DFT results

Compound; Space group; Method; Result
tetragonal InCuHgSiS₄; I4̄; GGA-PBEsol; "cell volume V 329.3 Å³; number of formula units Z 2"
rhodium; -; r2SCAN+D4; "cell volume V 54.36 Å³; number of atoms in the cell 4"
VMnCoB2; Imm2; r²SCAN; "cell volume V (10 atoms) 90.70 Å³; volume per atom 9.070 Å³"
Hf5Ti; Imm2; r²SCAN; "cell volume V 255.6 Å³; number of atoms in the cell 12; volume per atom 21.30 Å³"
Ba2SbZnN; P4/mmm; LDA; "cell volume V 133.3 Å³; number of formula units Z 1"
tetragonal Sr₂Hg₃ZnGa₄; P4̄m2; HSE; "cell volume V 232.5 Å³; number of formula units Z 1; volume per atom 23.25 Å³"
rhombohedral LuAgSSe; R3̄m; r²SCAN; cell volume V (hexagonal axes, 24 atoms) 539.2 Å³
trigonal Li₂TiCl₆; P3̄1m; vdW-DF-C09; "cell volume V 179.5 Å³; number of formula units Z 1"
monoclinic Zr₅CTe₃; C2/m; r²SCAN; cell volume V (36 atoms) 821.9 Å³
hcp copper; -; SevenNet-l3i5 (machine-learned potential); "cell volume V 23.57 Å³; number of atoms in the cell 2"
hexagonal NdCo₄B; P6/mmm; GGA-PBE; "cell volume V 153.7 Å³; number of atoms in the cell 12; volume per atom 12.81 Å³"
monoclinic Ca₈Gd₁₅MnO₃₂; C2/m; r²SCAN; "cell volume V 1812 Å³; number of atoms in the cell 112"
orthorhombic Y₂Pt₃Zn₅; Cmc2₁; r²SCAN; "cell volume V 712.4 Å³; number of formula units Z 4; volume per atom 17.81 Å³"
TaIrCu2; I4/mmm; GGA-PBEsol; "cell volume V (8 atoms) 108.8 Å³; volume per atom 13.60 Å³"
rhombohedral MgZnO₂; R3̄m; r2SCAN+D3(BJ); "cell volume V (hexagonal axes) 112.6 Å³; number of formula units Z 3"
trigonal ZrMo₂S₈; P3̄m1; HSE06+D3(BJ); "cell volume V 261.0 Å³; number of formula units Z 1; volume per atom 23.73 Å³"